At the r2SCAN level, NiAs2V2O8 [P21/c] shows a magnetic moment of 0.00 μB per formula unit.

According to MGGAC, PdNi$_2$ [P$\bar{3}$m1] has a magnetic moment of 1.87 μB per formula unit.

According to r2SCAN, Sc$_5$Si$_4$N$_5$ [P4/mmm] has a magnetic moment of 0.00 μB per formula unit.

At the r2SCAN level, NpRu$_2$RhB$_2$ [Cmmm] shows a magnetic moment of 3.47 μB per formula unit.

According to WC, WMoCo$_2$Al$_4$ [Pmm2] (remark: not the ground state) has a magnetic moment of 0.95 μB per formula unit.

At the B3LYP level, In8GeSi7O28 [Cm] shows a magnetic moment of 0.00 μB per formula unit.

According to r2SCAN+U, Na$_4$Cr$_3$F$_{12}$ [P4$_2$/n] (remark: the magnetic order is undecided) has a magnetic moment of 10.00 μB per formula unit.

At the r2SCAN level, CaNi4Sn2 [I4/mcm] shows a magnetic moment of 0.00 μB per formula unit.

According to r2SCAN, CuSc$_3$SiS$_7$ [R$\bar{3}$] has a magnetic moment of 0.00 μB per formula unit.

At the r2SCAN+rVV10 level, tetragonal uranium disilicide shows a magnetic moment of 2.40 μB per formula unit.

According to r2SCAN, Ti$_4$PbC$_3$ [P6$_3$/mmc] has a magnetic moment of 0.00 μB per formula unit.

At the r2SCAN level, Ti$_2$MoAl$_3$ [Cmmm] shows a magnetic moment of 0.27 μB per formula unit.

According to r2SCAN, Zr3Tc2Ag [P4/mmm] has a magnetic moment of 0.00 μB per formula unit.

According to PBE, RhPdPt$_2$ [P4/mmm] has a magnetic moment of 0.00 μB per formula unit.

At the r2SCAN+U level, Mg30MnTiO32 [P4/mmm] shows a magnetic moment of 3.00 μB per formula unit.

At the r2SCAN level, Ag$_5$F$_7$ [P$\bar{1}$] shows a magnetic moment of 0.00 μB per formula unit.

At the r2SCAN+rVV10 level, KTl$_2$CuO$_2$ [Pnnm] shows a magnetic moment of 0.00 μB per formula unit.

According to r2SCAN, BaErCuS3 [Cmcm] (remark: 4f moments left out) has a magnetic moment of 0.00 μB per formula unit.

At the PBE level, LaCr$_2$BO$_6$ [R32] (remark: not the ground state) shows a magnetic moment of 6.0 μB per formula unit.

According to HSE06+D3, MgTeO4 [P2/c] has a magnetic moment of 0.00 μB per formula unit.

At the r2SCAN level, Hf$_4$Ta$_5$C$_6$ [Cm] shows a magnetic moment of 0.00 μB per formula unit.

At the r2SCAN level, LiTlO [Pnma] shows a magnetic moment of 0.00 μB per formula unit.

At the r2SCAN level, K3BP2 [C2/c] shows a magnetic moment of 0.00 μB per formula unit.

At the optB86b-vdW level, β-germanium diselenide shows a magnetic moment of 0.00 μB per formula unit.